First-principles data

With r2SCAN+rVV10, we obtain for Tl₂MgCl₄ (I4̄2m) a density of 4.80 g/cm³ and a cohesive energy of 3.27 eV/atom.